Crystal	Space group	Functional	Remark	Result
delta-dinickel silicide	-	r2SCAN meta-GGA	-	unit cell volume 128.4 Å³; number of formula units Z 4
CePtSi2	Cmcm	DFT (PBE)	-	conventional cell volume 303.4 Å³; number of formula units Z 4
PbZn4SSe4	I-4m2	GAM	-	unit-cell volume 537.6 Å³; number of formula units Z 2; volume per atom 26.88 Å³
ordered Nb3Al0.5In0.5	Pm-3	SevenNet-0 (machine-learned potential)	-	conventional cell volume 147.4 Å³; number of atoms in the cell 8
Na4SrP2	R-3m	PET-MAD-S 1.6 (machine-learned potential)	-	unit-cell volume (hexagonal axes) 499.0 Å³; number of formula units Z 3
V2Cr2C3	C2/m	r2SCAN meta-GGA	-	unit cell volume (14 atoms) 137.5 Å³; volume per atom 9.820 Å³
MnPd4Ni3	I4/mmm	PET-OMat-S (machine-learned potential)	-	unit-cell volume 216.9 Å³; number of formula units Z 2; volume per atom 13.55 Å³
In4PAs3	P-4m2	PET-OMat-S (machine-learned potential)	-	unit cell volume 230.6 Å³; number of formula units Z 1
ScZrPd	P4/nmm	r2SCAN meta-GGA	-	cell volume V 120.0 Å³; number of atoms in the cell 6
BaAu2O4	I41/a	HSE06 hybrid DFT	-	conventional cell volume 428.5 Å³; number of atoms in the cell 28
AuPd	P-6m2	PET-OMat-S (machine-learned potential)	-	unit cell volume (Z = 1) 33.28 Å³; volume per atom 16.64 Å³
chalcopyrite zinc silicon diphosphide	-	PBE+D3	-	unit-cell volume (Z = 4) 298.4 Å³; volume per atom 18.65 Å³
ordered Hg0.4Cd0.6S0.8Se0.2	R3m	DFT (PBEsol)	-	unit-cell volume (hexagonal axes, 30 atoms) 769.1 Å³
thortveitite (scandium pyrosilicate)	-	MS1	-	unit cell volume 258.0 Å³; number of formula units Z 2; volume per atom 11.73 Å³
Cs2ZnSn3Se8	P212121	DFT (PBE)	it relaxed far from the starting structure	unit-cell volume 2059 Å³; number of formula units Z 4
tetraberyllium boride (Be4B)	P4/nmm	B3LYP	-	unit-cell volume (Z = 2) 78.20 Å³
Pd3Rh	Pm-3m	r2SCAN+rVV10	-	conventional cell volume (Z = 1) 58.02 Å³
Ca6Au5Sb	Immm	r2SCAN meta-GGA	-	conventional cell volume 585.8 Å³; number of formula units Z 2
ZrNb3C4	R-3m	DFT (PBEsol)	-	volume of the conventional unit cell (hexagonal axes) 273.5 Å³; number of atoms in the cell 24; volume per atom 11.40 Å³
PtCuBe3Zn	R3m	r2SCAN meta-GGA	-	volume of the conventional unit cell (hexagonal axes) 187.7 Å³; number of formula units Z 3
α-nitrate of potash	-	r2SCANh	-	volume of the unit cell (20 atoms) 310.0 Å³
germanium(IV) nitride (Ge3N4)	I-43d	DFT (PBEsol)	-	unit cell volume (28 atoms) 316.2 Å³; volume per atom 11.29 Å³
Fe9Mo3Co2	Amm2	MACE-MPA-0 (machine-learned potential)	-	unit-cell volume (Z = 2) 346.5 Å³
Ge2ZrTiO6	P4/mmm	DFT-LDA	-	unit cell volume (10 atoms) 123.2 Å³
Sr6CuBi2	P-62m	r2SCAN+rVV10	-	volume of the conventional unit cell (9 atoms) 336.0 Å³
Au2SiO3	Cc	DFT-LDA	doubtful: it relaxed to a cell whose proportions differ from the given one's by over 8%	unit-cell volume 318.0 Å³; number of formula units Z 4
Ni6As2P	P-6	DFT (PBEsol)	-	unit cell volume 105.7 Å³; number of atoms in the cell 9
Ni5Pd3Cu4Sn4	Pmmm	MACE-MPA-0 (machine-learned potential)	-	cell volume (16 atoms) 229.0 Å³
ZrGeSi2N4O2	P1	SevenNet-0 (machine-learned potential)	-	unit cell volume 139.6 Å³; number of atoms in the cell 10
BeMg3Te2S2	Cm	SevenNet-l3i5 (machine-learned potential)	-	unit cell volume (Z = 2) 407.1 Å³
HgBiAs	P3m1	r2SCAN meta-GGA	-	unit-cell volume 87.80 Å³; number of atoms in the cell 3; volume per atom 29.27 Å³
CuZn4	I4/m	r2SCAN meta-GGA	-	unit cell volume (Z = 2) 132.9 Å³; volume per atom 13.29 Å³